Calculated properties

hexagonal Sr2Rh9B6 (space group P6/mmm)
functional: r²SCAN
unit cell volume: 235.4 Å³
number of atoms in the cell: 17

tetragonal Pt3Ag2 (space group I4/mmm)
functional: EAM (force field)
unit cell volume: 156.4 Å³
number of atoms in the cell: 10
volume per atom: 15.64 Å³

Sc2CuAl3 (space group P63/mmc)
functional: r²SCAN
unit cell volume: 204.1 Å³
number of atoms in the cell: 12

Au2Ni2AsP (space group P4mm)
functional: PET-OMat-S (machine-learned potential)
unit cell volume: 92.19 Å³
number of atoms in the cell: 6

cubic YbPtSb (space group F-43m)
functional: r²SCAN
unit cell volume: 283.8 Å³
number of atoms in the cell: 12

triclinic BiPS (space group P1)
functional: HSE06+D3
remark: doubtful: the cells may differ in a second way, such as a distortion that only some of them made, so their differences needn't come from the stated change
unit cell volume (6 atoms): 154.4 Å³

InGaAlP3 (space group Cm)
functional: r²SCAN
unit cell volume: 264.4 Å³
number of atoms in the cell: 12

trigonal Ga6PAs5 (space group P3m1)
functional: PBEsol
unit cell volume (12 atoms): 266.8 Å³